Compound & Space group & Functional & Remark & Result \\
\hline
Pd8Au7In3 & Cmmm & r2SCAN+rVV10 & - & unit cell volume (Z = 2) 591.1 Å³ \\
rhombohedral NbLiO3 & No. 161 & LDA & - & unit-cell volume (hexagonal axes, Z = 6) 304.4 Å³; volume per atom 10.15 Å³ \\
tetragonal AlCuCl4 & No. 82 & r2SCAN & - & unit cell volume (Z = 2) 298.5 Å³; volume per atom 24.87 Å³ \\
Mn2NiNbO6 & R3 & MACE-MPA-0 (machine-learned potential) & not the ground state & unit cell volume (hexagonal axes, 30 atoms) 341.3 Å³; volume per atom 11.38 Å³ \\
wurtzite SnC & - & PBE & - & cell volume V 65.33 Å³; number of formula units Z 2; volume per atom 16.33 Å³ \\
monoclinic ZnCu2SiSSe3 & No. 8 & r2SCAN-L & - & volume of the conventional unit cell (16 atoms) 328.1 Å³; volume per atom 20.51 Å³ \\
Gd2Rh2Pd2P3 & I-4m2 & r2SCAN & - & cell volume V (Z = 2) 311.0 Å³; volume per atom 17.28 Å³ \\
orthorhombic BiTlBr4 & No. 65 & PBEsol & - & volume of the conventional unit cell 465.7 Å³; number of atoms in the cell 12; volume per atom 38.81 Å³ \\